DFT results

r²SCAN with spin–orbit coupling predicts that BaCa<sub>2</sub>MgTe<sub>4</sub> in Cmcm has a valence spin splitting of 0.00 meV, a valence spin splitting coefficient α of 0.00 eV Å, a conduction spin splitting of 0.00 meV and a conduction spin splitting coefficient α of 0.00 eV Å.

r²SCAN with spin–orbit coupling gives Se<sub>2</sub>O<sub>2</sub>F<sub>2</sub> in C2 a valence spin splitting of 0.00 meV, a valence spin splitting coefficient α of 0.09 eV Å and a conduction spin splitting of 30 meV.

r²SCAN with spin–orbit coupling predicts that NaCa2SbCl8 in P2/m has a valence spin splitting of 0.00 meV, a valence spin splitting coefficient α of 0.00 eV Å, a conduction spin splitting of 0.00 meV and a conduction spin splitting coefficient α of 0.00 eV Å.

r²SCAN with spin–orbit coupling gives Cs<sub>2</sub>CaSn<sub>2</sub>S<sub>4</sub> in C2/m a valence spin splitting of 0.00 meV, a valence spin splitting coefficient α of 0.00 eV Å, a conduction spin splitting of 0.00 meV and a conduction spin splitting coefficient α of 0.00 eV Å.

r²SCAN with spin–orbit coupling gives Ba<sub>4</sub>As<sub>2</sub>O in I4mm a valence spin splitting of 0.00 meV and a conduction spin splitting of 0.00 meV.

r²SCAN with spin–orbit coupling predicts that Na4CuAuP2 in C2/m has a valence spin splitting of 0.00 meV, a valence spin splitting coefficient α of 0.00 eV Å, a conduction spin splitting of 0.00 meV and a conduction spin splitting coefficient α of 0.00 eV Å.

r²SCAN with spin–orbit coupling predicts that C<sub>10</sub>H<sub>8</sub>CaF<sub>4</sub>O<sub>6</sub> in C2/c has a valence spin splitting of 0.00 meV, a valence spin splitting coefficient α of 0.00 eV Å, a conduction spin splitting of 0.00 meV and a conduction spin splitting coefficient α of 0.00 eV Å.

r²SCAN with spin–orbit coupling predicts that Ba4SeS3 in P2/m has a valence spin splitting of 0.00 meV, a valence spin splitting coefficient α of 0.00 eV Å, a conduction spin splitting of 0.00 meV and a conduction spin splitting coefficient α of 0.00 eV Å.